DFT results

orthorhombic Fe2PdRu [Pmmm, no. 47] by PBEsol → cell volume V 50.46 Å³, number of atoms in the cell 4, volume per atom 12.61 Å³
orthorhombic EuI2LaO2 [Pmma, no. 51] by r2SCAN → volume of the conventional unit cell (Z = 2) 320.3 Å³
TiF [R-3m] by r2SCAN+D3(BJ) → unit cell volume (hexagonal axes) 154.5 Å³, number of formula units Z 6, volume per atom 12.88 Å³
CsCl-type PtSc by r2SCAN+rVV10 → unit-cell volume 35.06 Å³, number of formula units Z 1, volume per atom 17.53 Å³
tetragonal Pt5Sc4Y [P4/mmm, no. 123] by r2SCAN → cell volume 183.5 Å³, number of formula units Z 1, volume per atom 18.35 Å³
δ-GaSe [P63mc] by PBE+D3(BJ) → cell volume 393.8 Å³, number of formula units Z 8
hexagonal As4BrO6Tl [P6/mmm, no. 191] by rev-vdW-DF2 → unit cell volume 222.1 Å³, number of atoms in the cell 12
Zr4N3 [R-3m] by HSE06 → volume of the unit cell (hexagonal axes) 287.4 Å³, number of formula units Z 3, volume per atom 13.68 Å³